Calculated properties

## Hf$_{2}$ZrTiS$_{8}$ (space group P2/m)
PET-OMat-S+D3(BJ) (machine-learned potential) results
unit cell volume: 249.9 Å³
number of atoms in the cell: 12
volume per atom: 20.82 Å³

## V$_{3}$Ni (space group Pm$\bar{3}$n)
r²SCAN results
unit-cell volume (Z = 2): 99.92 Å³